First-principles data

* ScPd<sub>6</sub>Sb [P4/mmm]: DFT (r2SCAN) plasma frequency 3.3 eV, root-mean-square Fermi velocity 0.45 ×10⁶ m/s, total density of states at E<sub>F</sub> (spin up + spin down) 0.31 per eV per atom, electron–phonon coupling constant λ 0.35, transport e-ph coupling strength (λ<sub>tr</sub>) 0.34, median phonon energy weighted by α_tr²F(ω)/ω 10 meV
* Nb<sub>2</sub>Te [P4/nmm]: DFT (r2SCAN) a-axis plasma energy 2.7 eV, ħω_p,c 1.5 eV
* FeCoRh4Ga2 [P4/mmm]: DFT (PBEsol) ħω_p (majority spin) 3.9 eV, N(E<sub>F</sub>) for majority spin 0.084 per eV per atom, EPC constant λ (majority spin) 0.09, majority-spin transport electron-phonon coupling constant 0.089, EPC constant λ for minority-spin electrons 0.31, transport e-ph coupling strength of minority-spin electrons 0.33